Calculated properties

[PET-MAD, in a cluster expansion on structures that the potential relaxed and DFT didn't] Nb₉AuIn (space group I4mm), pair: Au In: share of antisites at 1000 K by a learned potential's cluster expansion = 50 %, ordering energy by a learned potential's cluster expansion = -6 meV per atom